Calculated properties

1. AlP/GaAs0.8125P0.1875 on In0.3125Al0.6875P(001): HSE06 with spin–orbit coupling conduction band offset (second layer relative to the first layer) 0.498 eV, valence band offset (first layer relative to the second layer) -0.919 eV, theoretical band gap of the first layer 1.99 eV, theoretical band gap of the second layer 1.57 eV
2. TiVGe (No. 129): DFT-HSE06 average DOS within approximately ±0.2 eV of the Fermi level 0.445 states/eV per atom
3. CuSi2P3 (Cc), electrons: r²SCAN with spin–orbit coupling (remark: The undoped crystal's own electrons and holes change the coefficient by 10 μV/K or more up to 10¹⁸ per cm³ at 600 K and up to 10¹⁹ at 900 K, and the second set's often at heavier doping and lower temperature too. Those values hang on the gap, and on giving electrons and holes the same relaxation time. r2SCAN usually makes a gap too narrow. HSE06 gives these bands a gap of 0.98 eV) peak thermoelectric power factor per relaxation time at 300 K for a thermopower magnitude of 100 μV/K or more 9.6 ×10¹⁰ W/(m K² s)
4. Hf2TiRu3Fe3Sn3 (Imm2): DFT-PBEsol average DOS within approximately ±0.4 eV of the Fermi level 0.375 states/eV per atom, arithmetic mean of the Voigt and Reuss shear moduli 109.8 GPa, VRH Young's modulus 280.4 GPa, polycrystalline Poisson's ratio ν (Hill average) 0.277, longitudinal sound velocity vl (polycrystalline) 5.596 km/s, aggregate shear-wave velocity VS 3.109 km/s
5. LaY₇O₁₂ (No. 15), Mg on the Y site (Mg_Y), 4b lattice site, (x, y, z) = (0, 0.5, 0), growth limit where this defect forms most easily: r²SCAN with HSE06 band edges ΔEf(q = +1) with the Fermi energy at the VBM 1.84 eV, ΔEf(q = 0) with the Fermi energy at the VBM 2.35 eV, ΔEf(q = -1) with the Fermi energy at the VBM 3.50 eV
6. SrMgAl (No. 74): DFT-r2SCAN (remark: metallic, and in good metals electrons carry most of the heat) ratio of bulk to shear moduli (K/G) 1.36, compressional wave velocity 5.09 km/s, transverse wave speed cT 3.10 km/s, Debye-averaged speed of sound 3.43 km/s, TD 340 K, minimum lattice thermal conductivity κ_min 0.70 W/mK
7. Pt₂Pd₇(101̄0) slab (No. 189), film 6.6 angstroms in thickness: vdW-DF-cx average DOS within approximately ±0.2 eV of the Fermi level 2.256 states/eV per atom
8. ScFe₄Al₈ (No. 139), Ni on the Fe site (Ni_Fe), on 1 of 8 sublattice sites: GAM average DOS within approximately ±0.4 eV of the Fermi level 0.569 states/eV per atom, spin polarization near the Fermi level -35.57 %, total spin magnetic moment of the cell 11.54 Bohr magnetons, maximum atom-resolved spin moment 2.037 Bohr magnetons
9. Mn₁₂P₇ (No. 174): DFT-r2SCAN maximum spin moment within an atomic sphere 3.22 Bohr magnetons
10. lanthanum borogermanate stillwellite (No. 144), T/K = 600: DFT-r2SCAN 50% thermal conductivity accumulation frequency 59 cm-1, 90% thermal conductivity accumulation frequency 582 cm-1
11. CuGeSiP₃ (No. 8): DFT-r2SCAN heat capacity per unit mass at 300 K 0.499 J/g·K
12. La12Co6In (Im-3): DFT-r2SCAN magnitude of CQ(Co) 35.6 MHz, highest nuclear quadrupole resonance frequency of cobalt 7.63 MHz, In-site Vzz -0.11 ×10²¹ V/m², η of the EFG at In 0.21, magnitude of CQ(In) 2.07 MHz, highest nuclear quadrupole resonance frequency of indium 0.343 MHz
13. Y₃NiIn₅ (No. 189): DFT-r2SCAN mean Bader charge on yttrium atoms 1.57 e, mean Bader charge on nickel atoms -0.95 e, mean Bader charge on indium atoms -0.75 e
14. Ba2PtZn2 (C2/m): DFT-r2SCAN Ba 5d projected DOS at the Fermi level (states/eV per Ba atom) 0.78, Pt 5d projected DOS at the Fermi level (states/eV per Pt atom) 0.13, Zn 3d projected DOS at the Fermi level (states/eV per Zn atom) 0.005
15. VW2Te2Se4 (P3m1): r²SCAN+rVV10 theoretical band-gap energy (incl. SOC) 0.00 eV
16. BaYF₆ (No. 2): DFT-r2SCAN me* along b 29 mₑ